Task: estimate the r2SCAN+rVV10 result for Na3InF6 (sodium indium fluoride) (space group P21/c, monoclinic).
Answer: volume of the conventional unit cell (20 atoms) 260.4 Å³

Task: estimate the r2SCAN+D3(BJ)-ATM result for vacancy-ordered double perovskite Rb2SnCl6.
Answer: volume of the conventional unit cell 1024 Å³ and number of atoms in the cell 36